Q: What does r2SCAN+U give for MnInTeO6 in Pc, monoclinic?
A: The unit cell volume is 208.8 Å³ and the number of formula units Z is 2.

Task: estimate the r2SCAN result for Mo2Pd in C2/m.
Answer: volume of the conventional unit cell 277.6 Å³, number of formula units Z 6 and volume per atom 15.42 Å³

Q: What does r2SCAN+rVV10 give for Zr3TaSe8 in R-3m?
A: The unit-cell volume (hexagonal axes, Z = 3) is 910.9 Å³ and the volume per atom is 25.30 Å³.

Q: What does r2SCAN give for Fe9Rh4Pd3 in Pm-3m?
A: The cell volume V (Z = 1) is 214.9 Å³ and the volume per atom is 13.43 Å³.

Q: What does PBEsol give for ZnInSiN3 in Cc, monoclinic?
A: The cell volume (24 atoms) is 283.1 Å³ and the volume per atom is 11.80 Å³.

Task: estimate the r2SCAN result for VMoO2 in R-3m, rhombohedral.
Answer: unit cell volume (hexagonal axes, 12 atoms) 127.4 Å³

Q: What does PBEsol give for Ga4Al2P5Sb in Cm, monoclinic?
A: The unit cell volume (24 atoms) is 515.8 Å³ and the volume per atom is 21.49 Å³.

Q: What does PBEsol give for W2Mo4Co3Ru in Amm2 (remark: doubtful)?
A: The unit-cell volume is 275.1 Å³ and the number of atoms in the cell is 20.

Q: What does r2SCAN+rVV10 give for CsNaCdS2 in I-4m2, tetragonal?
A: The unit-cell volume is 272.8 Å³, the number of formula units Z is 2 and the volume per atom is 27.28 Å³.

Q: What does HSE06 give for MoRh in P4/mmm, tetragonal?
A: The volume of the conventional unit cell (Z = 1) is 28.46 Å³.

Task: estimate the r2SCAN result for Mn3CrGa2 in Amm2, orthorhombic.
Answer: conventional cell volume (Z = 2) 138.9 Å³

Q: What does LDA give for Ba2AuO3 in Immm, orthorhombic?
A: The cell volume V is 210.1 Å³ and the number of formula units Z is 2.

Q: What does HSE06 give for Sc4TeSe5 in C2, monoclinic?
A: The volume of the conventional unit cell is 504.8 Å³ and the number of formula units Z is 2.

Q: What does HSE06 give for CsTlCu2Cl4 in I222, orthorhombic?
A: The volume of the unit cell is 528.4 Å³ and the number of formula units Z is 2.

Task: estimate the r2SCAN result for Cu2SnSeS2 in Cmc2_1, orthorhombic.
Answer: cell volume V 504.0 Å³, number of formula units Z 4 and volume per atom 21.00 Å³

Task: estimate the r2SCAN result for Sc6Ni2Ru in Immm, orthorhombic.
Answer: cell volume 679.3 Å³ and number of formula units Z 4

Task: estimate the r2SCAN+D3(BJ) result for BiBr2I in C2/m, monoclinic.
Answer: cell volume V (16 atoms) 619.1 Å³

Task: estimate the r2SCAN+rVV10 result for RbNa2BiTe3 in P2_13, cubic.
Answer: unit cell volume 983.4 Å³ and number of atoms in the cell 28

Q: What does PET-OMat-S (machine-learned potential) give for InAlTe3 in P6_3/mmc, hexagonal?
A: The unit cell volume (10 atoms) is 324.8 Å³ and the volume per atom is 32.48 Å³.

Task: estimate the PBEsol result for Y2Pd2O5 in P4_2/m, tetragonal.
Answer: unit cell volume (18 atoms) 219.5 Å³

Task: estimate the PBEsol result for Sc3Ir2Sn3 in P-62m.
Answer: cell volume V 154.4 Å³ and number of atoms in the cell 8

Q: What does HSE06 give for Sr2SnGe2 in P2/m?
A: The cell volume V (Z = 1) is 141.5 Å³.

Task: estimate the mBEEF result for Zr4V2C3 in P31m.
Answer: conventional cell volume (9 atoms) 134.0 Å³ and volume per atom 14.89 Å³

Task: estimate the r2SCAN+rVV10 result for Ga2Te3 in I-42d, tetragonal.
Answer: unit cell volume 1235 Å³ and number of atoms in the cell 40